Simulation summary

Formula  Space group  Theory  Result
Mg4Sb2O9  P-1  r2SCAN  antimony 5s occupation number per atom 0.7; occupied Sb 5s band centre relative to the VBM -7.75 eV; antimony 5p occupation number per atom 1.1; occupied Sb 5p band centre relative to the VBM -4.45 eV; oxygen 2p occupation number per atom 5.2; occupied O 2p band centre relative to the VBM -2.18 eV
KNa2RhF6  P21/c  r2SCAN  potassium 3p occupation number per atom 6.0; occupied K 3p band centre relative to the VBM -12.15 eV; rhodium 4d occupation number per atom 7.1; occupied Rh 4d band centre relative to the VBM -1.75 eV; fluorine 2p occupation number per atom 5.7; occupied F 2p band centre relative to the VBM -4.08 eV
NbMnFeGe  F-43m  r2SCAN  germanium 4s occupation number per atom 1.3; E_F-referenced center of mass of the occupied Ge 4s partial DOS -10.09 eV; germanium 4p occupation number per atom 3.1; E_F-referenced center of mass of the occupied Ge 4p partial DOS -4.32 eV
ordered Cs0.5Rb0.5AuHg  P-3m1  r2SCAN  mercury 5d occupation number per atom 10; E_F-referenced center of mass of the occupied Hg 5d partial DOS -7.64 eV
Tb5Au2Bi  I4/mcm  r2SCAN  terbium 5d occupation number per atom 2.1; E_F-referenced center of mass of the occupied Tb 5d partial DOS -1.84 eV; gold 5d occupation number per atom 9.5; E_F-referenced center of mass of the occupied Au 5d partial DOS -5.17 eV; bismuth 6s occupation number per atom 1.6; E_F-referenced center of mass of the occupied Bi 6s partial DOS -11.30 eV
Rb3GaS3  C2/m  r2SCAN+rVV10  rubidium 4p occupation number per atom 6.0; occupied Rb 4p band centre relative to the VBM -10.21 eV; gallium 4s occupation number per atom 1.0; occupied Ga 4s band centre relative to the VBM -6.75 eV; gallium 4p occupation number per atom 1.8; sulfur 3p occupation number per atom 5.0
Ni2Cu3  R-3m  r2SCAN  nickel 3d occupation number per atom 8.9; E_F-referenced center of mass of the occupied Ni 3d partial DOS -1.71 eV; copper 3d occupation number per atom 9.8; E_F-referenced center of mass of the occupied Cu 3d partial DOS -2.98 eV
Mn2Ni9Ge  P4/mmm  r2SCAN  manganese 3d occupation number per atom 5.7; E_F-referenced center of mass of the occupied Mn 3d partial DOS -2.62 eV; nickel 3d occupation number per atom 8.8; E_F-referenced center of mass of the occupied Ni 3d partial DOS -2.17 eV; germanium 4s occupation number per atom 1.5; E_F-referenced center of mass of the occupied Ge 4s partial DOS -9.90 eV
Y4Ru3Cu  P4/mmm  r2SCAN  yttrium 4d occupation number per atom 2.1; E_F-referenced center of mass of the occupied Y 4d partial DOS -1.89 eV; ruthenium 4d occupation number per atom 7.5; E_F-referenced center of mass of the occupied Ru 4d partial DOS -1.52 eV; copper 3d occupation number per atom 9.7; E_F-referenced center of mass of the occupied Cu 3d partial DOS -3.08 eV
Sr2PdAuSb2  P-6m2  r2SCAN+rVV10  antimony 5p occupation number per atom 4.3; E_F-referenced center of mass of the occupied Sb 5p partial DOS -2.24 eV
BaAgSF  P4/nmm  r2SCAN  fluorine 2p occupation number per atom 5.7; occupied F 2p band centre relative to the VBM -4.69 eV
Au7In2Bi  Cmmm  r2SCAN  gold 5d occupation number per atom 9.7; E_F-referenced center of mass of the occupied Au 5d partial DOS -4.55 eV; indium 5s occupation number per atom 1.3; E_F-referenced center of mass of the occupied In 5s partial DOS -5.79 eV; indium 5p occupation number per atom 2.1; E_F-referenced center of mass of the occupied In 5p partial DOS -3.52 eV
PbSn2As2  R-3m  r2SCAN+rVV10  lead 6s occupation number per atom 1.9; E_F-referenced center of mass of the occupied Pb 6s partial DOS -8.20 eV; lead 6p occupation number per atom 1.8; tin 5s occupation number per atom 1.6; E_F-referenced center of mass of the occupied Sn 5s partial DOS -6.99 eV; tin 5p occupation number per atom 2.2
PdCd2Ga  P63/mmc  r2SCAN  gallium 4p occupation number per atom 2.8; E_F-referenced center of mass of the occupied Ga 4p partial DOS -3.15 eV
TlP15  P-1  r2SCAN+rVV10  thallium 6s occupation number per atom 1.9; occupied Tl 6s band centre relative to the VBM -4.41 eV; thallium 6p occupation number per atom 1.1; occupied Tl 6p band centre relative to the VBM -3.74 eV; phosphorus 3p occupation number per atom 3.3; occupied P 3p band centre relative to the VBM -3.96 eV
GaZrS  P4/nmm  r2SCAN  gallium 4s occupation number per atom 1.0; E_F-referenced center of mass of the occupied Ga 4s partial DOS -6.26 eV; gallium 4p occupation number per atom 2.2; E_F-referenced center of mass of the occupied Ga 4p partial DOS -2.88 eV; zirconium 4d occupation number per atom 2.9; E_F-referenced center of mass of the occupied Zr 4d partial DOS -2.78 eV